DFT results

DFT-r2SCAN predicts that AuI [P3221] has a magnetic moment per formula unit of 0.00 μB.
r²SCAN+rVV10 predicts that PuO₂(IO₃)₂ [P2₁/c] has a magnetic moment per formula unit of 2.00 μB.
DFT-HSE06 gives AgIr₂S₄ [C2/m] a magnetic moment per formula unit of 0.00 μB.
DFT-r2SCAN gives GdZrO₄ [P1̄] (remark: the magnetic order is undecided) a magnetic moment per formula unit of 0.33 μB.
r²SCAN+rVV10 predicts that RbSbTe2 [R-3m] has a magnetic moment per formula unit of 0.00 μB.
r²SCAN+U predicts that Sr₂YPuO₆ [P2₁/c] has a magnetic moment per formula unit of 0.00 μB.
DFT-r2SCAN gives Ag2Cu2TeO6 [C2/m] a magnetic moment per formula unit of 0.00 μB.
DFT-r2SCAN predicts that NiPt₂Zn₃Sn₃ [I4̄m2] has a magnetic moment per formula unit of 0.00 μB.
DFT-r2SCAN predicts that FePd2Cu [I4/mmm] has a magnetic moment per formula unit of 3.97 μB.
DFT-r2SCAN predicts that AgGe23O47 [Pm] (remark: the magnetic order is undecided) has a magnetic moment per formula unit of 1.00 μB.
DFT-r2SCAN predicts that Mg₂Rh₂PtBi [P4/nmm] has a magnetic moment per formula unit of 0.00 μB.
DFT-r2SCAN gives Co₂Ta₉S₆ [P6̄2m] a magnetic moment per formula unit of 0.00 μB.
DFT-r2SCAN gives LiLa₂Mg₃ [P4₃32] a magnetic moment per formula unit of 0.00 μB.
DFT-HSE06 predicts that half-Heusler TiPtSn [F-43m] has a magnetic moment per formula unit of 0.00 μB.
r²SCAN+rVV10 predicts that LiMnIrO₆ [P312] (remark: doubtful: the run may have ended in a false, metastable or unconverged electronic or spin state; another spin order may be lower) has a magnetic moment per formula unit of 4.96 μB.
DFT-PBEsol gives rock-salt YSb [Fm3̄m] a magnetic moment per formula unit of 0.00 μB.
r²SCAN+D4 gives TaSbO4 [C2/c] a magnetic moment per formula unit of 0.00 μB.
DFT (LDA) predicts that Ti₂MoCo [P4/mmm] has a magnetic moment per formula unit of 0.00 μB.
r²SCAN+rVV10 predicts that brownmillerite Ca₂Fe₂O₅ (remark: in its own antiferromagnetic order) has a magnetic moment per formula unit of 0.00 μB.
DFT-r2SCAN predicts that Li₆MgCd₃Sb₂O₁₂ [P2] has a magnetic moment per formula unit of 0.00 μB.
r²SCAN+rVV10 predicts that TaSeS [R3m] (remark: the magnetic order is undecided) has a magnetic moment per formula unit of 0.71 μB.
r²SCAN+rVV10 gives CdGe2O5 [P-1] a magnetic moment per formula unit of 0.00 μB.
r²SCAN+rVV10 predicts that BiAl₃O₆ [P2₁/c] has a magnetic moment per formula unit of 0.00 μB.
DFT-r2SCAN predicts that Li31MnO8Cl16 [P4mm] (remark: the magnetic order is undecided) has a magnetic moment per formula unit of 4.00 μB.
r²SCAN+rVV10 gives Hf₂SbS₅I [C2/m] a magnetic moment per formula unit of 0.00 μB.
r²SCAN+rVV10 predicts that Na2AuBi [Cmcm] has a magnetic moment per formula unit of 0.00 μB.
DFT-r2SCAN gives TiHg₂Cd [P4/mmm] a magnetic moment per formula unit of 1.55 μB.
DFT-PBE predicts that MnZnPd₂ [Pmmm] (remark: other calculations of this phase find no net moment) has a magnetic moment per formula unit of 4.39 μB.
MS2 predicts that vaesite (NiS₂) (remark: in its own antiferromagnetic order) has a magnetic moment per formula unit of 0.00 μB.
DFT-r2SCAN gives Ba₂CoB₂O₆ [C2/m] (remark: not the ground state) a magnetic moment per formula unit of 3.00 μB.
DFT-r2SCAN gives CrGeF₆ [R3̄] (remark: another spin order may be lower) a magnetic moment per formula unit of 4.0 μB.
r²SCAN+U predicts that Li₂CoO₃ [C2/m] has a magnetic moment per formula unit of 1.00 μB.